DFT results

| formula | space group | system | method | result |
|---|---|---|---|---|
| cubic NaWO<sub>3</sub> | Pm-3m | - | r2SCAN+U | bulk modulus K 215 GPa |
| monoclinic AlMo<sub>2</sub>(BO<sub>3</sub>)<sub>3</sub> | C2/c | - | r2SCAN+U | maximum local magnetic moment 1.75 μB; μ_0M_s 0.00 T; energy by which FM order is favored over the best competing order -10 meV per magnetic atom |
| LaZn2Ga2 | I4/mmm | - | r2SCAN meta-GGA | Fermi-level DOS projected onto La 5d orbitals (per eV per La atom) 0.61; Fermi-level DOS projected onto La 4f orbitals (per eV per La atom) 0.091; Fermi-level DOS projected onto Zn 3d orbitals (per eV per Zn atom) 0.013; Fermi-level DOS projected onto Ga 4s orbitals (per eV per Ga atom) 0.052; Fermi-level DOS projected onto Ga 4p orbitals (per eV per Ga atom) 0.26 |
| B-tantala | - | N<sub>i</sub> defect | r2SCAN with HSE06 band edges | ZPL position for hole capture by a center of charge +2 2.45 eV; d<sub>FC</sub> (hole capture, initial charge state +2) 2.02 eV; average vibrational quantum for hole capture by a center of charge +2 48 meV; crossing-point barrier for nonradiative multiphonon hole capture by the center in charge state +2 0.02 eV |
| monoclinic BaPt<sub>2</sub>SnSb | P2<sub>1</sub>/m | - | r2SCAN meta-GGA | mean Bader charge on barium atoms 1.31 e; mean Bader charge on platinum atoms -1.07 e; mean Bader charge on tin atoms 0.51 e; mean Bader charge on antimony atoms 0.33 e |
| triclinic C<sub>10</sub>H<sub>11</sub>NO<sub>4</sub>S | P-1 | - | r2SCAN+rVV10 | absolute value of eQV_zz/h at the sulfur nucleus 46.5 MHz; highest-frequency S NQR line 24.4 MHz |
| CaNiGe | P4/nmm | - | r2SCAN meta-GGA | ħω_p (intraband, unscreened) 4.20 eV; smallest eigenvalue of the unscreened plasma frequency tensor 2.74 eV; lowest plasmon energy 14.16 eV; opaque-surface solar absorptance α<sub>sol</sub> 48 %; daylight transmittance of a 10 nm film 35 %; width of the photon-energy range with hyperbolic dispersion 0.00 eV |
| Fe3UB2 | P6/mmm | - | r2SCAN meta-GGA | reflectivity at 450 nm 53 %; reflectivity at 550 nm 54 %; reflectivity at 633 nm 60 %; reflectivity at 650 nm 60 % |